Calculated properties

## Cu3Cd (Pm-3m), on the lattice of Au3Cd
r²SCAN results
average nearest-neighbour interatomic distance: 2.944 Å
average of the 12 shortest interatomic distances from the Cu site: 2.944 Å

## melt-quenched amorphous Y₄₀O₆₀ (at.%), Gd_Y defect, arithmetic mean over sites
HSE06 results
remark: this method missed its lab check; a learned potential made the glass; only 1 of 6 sites gave a value
vertical charge transition level above the VBM, charge -1 to 0: 3.99 eV
vertical charge transition level below the CBM, charge -1 to 0: 1.41 eV

## β-K2SO4-type rubidium tetrabromozincate (010), terminated by Br over Rb₂ZnBr₂
r2SCAN+rVV10 results
Δz of surface Br (positive away from the slab center): -0.08 Å

## Br1 C1 N1 (P4/nmm)
HSE06+D3 results
calculated electronic band gap: 6.55 eV

## double perovskite Ca₂NiWO₆, T = 300 K
r2SCAN+U results
κ_L,a: 5.0 W/m·K
κ_ph ∥ b: 4.7 W/m·K
LTC along the c-axis: 5.2 W/m·K

## Mo3NiPtN (P213)
r²SCAN results
number of electrons in occupied 2p states per N atom: 4.0
centre of gravity of the occupied N 2p states with respect to the Fermi energy: -6.36 eV

## K7 Nb1 O24 S6 (R3̄)
r²SCAN results
EFG V_zz (Nb): -2.00 ×10²¹ V/m²
(V_xx − V_yy)/V_zz at the Nb site: 0.00
size of the Nb NMR quadrupolar coupling C_Q: 15.5 MHz
highest Nb NQR frequency: 2.58 MHz
EFG V_zz (S): 6.08 ×10²¹ V/m²
(V_xx − V_yy)/V_zz at the S site: 0.10

## Ga4 In1 Mg5 (P4/mmm)
r²SCAN results
free-carrier plasma energy without interband screening: 9.53 eV
unscreened plasma energy (minimum over polarisation directions): 9.26 eV
ħω of the lowest plasmon: 12.70 eV
localized surface plasmon resonance quality factor −ε_1/ε_2 at 633 nm: 6.9
opaque-surface solar absorptance α_sol: 13 %
visible light transmittance of a 10 nm film: 42 %

## Hf₃Tl on an Al₂O₃ substrate
r2SCAN with HSE06 band edges results
remark: a learned potential made the glass; doubtful
hole Schottky barrier: 4.49 eV

## SrSbF5 (P21/c)
r²SCAN results
first moment of the normalized strontium partial phonon density of states: 135 cm⁻¹
first moment of the normalized antimony partial phonon density of states: 158 cm⁻¹
first moment of the normalized fluorine partial phonon density of states: 260 cm⁻¹

## Br3 Cl1 (P1̄)
HSE06 results
calculated electronic band gap: 2.94 eV

## RhO(OH) (rhodium oxyhydroxide) (P6₃mc), non-spin-polarized
r2SCAN+rVV10 results
E_f: -1.00 eV/atom

## Al9 Pd3 Sc2 (C2/c)
r²SCAN results
d ln μ/d ln V of the magnetic moment μ: 2.07
K: 118 GPa

## NaLiMgO2 (P3m1)
r²SCAN results
EFG V_zz (Na): -0.52 ×10²¹ V/m²
(V_xx − V_yy)/V_zz at the Na site: 0.00
size of the Na NMR quadrupolar coupling C_Q: 1.31 MHz
highest Na NQR frequency: 0.657 MHz
EFG V_zz (Li): 0.47 ×10²¹ V/m²
(V_xx − V_yy)/V_zz at the Li site: 0.00

## δ-tungsten mononitride
r²SCAN results
CIELAB lightness L*: 83
redness (a*): 7
b*: 25
metric chroma C*_ab: 26

## Ca3InBi2N (Immm)
r2SCAN+rVV10 results
DOS at E_F: 0.096 per eV per atom

## PaRuZn2 (P21/m)
r²SCAN results
number of electrons in occupied 6d states per Pa atom: 3.6
centre of gravity of the occupied Pa 6d states with respect to the Fermi energy: -2.95 eV
number of electrons in occupied 5f states per Pa atom: 1.8
centre of gravity of the occupied Pa 5f states with respect to the Fermi energy: -1.65 eV
number of electrons in occupied 4d states per Ru atom: 7.4
centre of gravity of the occupied Ru 4d states with respect to the Fermi energy: -2.81 eV

## Ca5Rh2Ag2 (Cmce)
r²SCAN results
ε_2^inter(0.5 eV): 66
ε_2^inter(0.75 eV): 53
ε_2^inter(1 eV): 32
ε_2^inter(1.25 eV): 21
ε_2^inter(1.5 eV): 16
ε_2^inter(2 eV): 14

## Ca4 O5 Zn1 (I4), +1.8% shear deformation between [001] and [110]
HISS results
softest optical mode frequency at q = 0 (negative if unstable): 102.4 cm⁻¹

## Sc2IrO6 (P321)
r²SCAN results
volume per atom: 11.7 Å³/atom

## Pd1 Se1 Sn1 (201) (P2₁3)
r²SCAN results
WF: 4.52 eV

## Ba4 Cu1 O12 W2 Y1 (P4/mmm)
r2SCAN shifted to the HSE06 gap results
calculated energy difference ΔE (absorption onset minus band gap): 1.02 eV
optical absorption edge at 10 μm⁻¹ (direct transitions only): 3.10 eV
optical absorption coefficient for vertical transitions at a wavelength of 589 nm: 0.0091 per μm
ideal solar conversion efficiency of a 0.5 micron thick PV cell without phonon-assisted absorption: 6.6 %

## SnO (stannous oxide) (Pmn2₁), -0.5% biaxial strain parallel to (100)
r2SCAN+D3(BJ) results
average electron effective mass: 0.35 m₀

## AgGe2BO6 (C2/c), holes
HSE06 + spin-orbit coupling results
remark: The holes are so heavy that they may hop rather than move in bands, which the calculation assumes
S (300 K, doping 1e+18 cm⁻³): 805 μV K⁻¹
S (300 K, doping 1e+19 cm⁻³): 607 μV K⁻¹
S (300 K, doping 1e+20 cm⁻³): 408 μV K⁻¹
S (300 K, doping 1e+21 cm⁻³): 207 μV K⁻¹